Mg2Pd3Sn (P-3m1) was studied in PBEsol+SOC, where its unit cell volume equals 96.93 Å³, its number of formula units Z equals 1 and its volume per atom equals 16.16 Å³. Na₃GdCl₆ (R3̄) was studied in r²SCAN+rVV10, where its unit cell volume (hexagonal axes) equals 787.2 Å³ and its number of formula units Z equals 3. HfZr₂CN₂ (P3m1) was studied in PET-OMAD-S (machine-learned potential), where its unit cell volume (Z = 1) equals 71.74 Å³. Within PET-MAD-S 1.6 (machine-learned potential), LiNa₂BiBr₆ (R3) is found to have a unit cell volume (hexagonal axes, Z = 3) of 936.6 Å³.